Simulation summary

Calculations on Ti4MgC2P (space group P-6m2) with PET-OMat-S (machine-learned potential) yield a volume of 14.1 Å³ per atom.

With r2SCAN, we obtain for tetragonal Ir2RhTa (space group P4/mmm) a states at Fermi level with spin-orbit coupling of 0.35 per eV per atom and a cohesive energy with spin-orbit coupling of 7.11 eV/atom.

With HSE06, we obtain for rhombohedral AuSb(11-20) (space group R-3m) (6.1 Å film) (remark: doubtful: it includes the strain energy of another functional's geometry) a surface energy of 0.65 J/m².

With r2SCAN+rVV10, we obtain for GaSbCl6 (space group P21/c) an elastic constant (C46) of 0.7 GPa.

With r2SCAN+U, we obtain for low-temperature tetragonal NiLa2O4 an elastic constant (C11) of 158 GPa, an elastic constant (C12) of 124 GPa, an elastic constant (C13) of 104 GPa, an elastic constant (C33) of 266 GPa, an elastic constant (C44) of 70.2 GPa and an elastic constant (C66) of 102 GPa.

Experiment gives ZnO (P63mc) a shear modulus of 45.5 GPa (298 K, isotropic average from single-crystal elastic constants) and a Young's modulus of 123.5 GPa (polycrystal, 298 K). With r2SCAN+rVV10, we obtain for body-centered tetragonal zinc monoxide a shear modulus of 32 GPa and a Young's modulus of 89 GPa.

With HSE06, we obtain for monoclinic TiTaSi4 (space group P2/c) (+1.5% biaxial strain in the (100) plane) a density of states within about 0.4 eV of the Fermi level of 0.235 states/eV per atom, an energy relative to the unstrained cell of 7.308 meV/atom and a mean in-plane stress, positive in tension of 5.375 GPa.

With HSE06, we obtain for orthorhombic SnFeLa2 (space group Pnma) a computed band gap of 0.00 eV.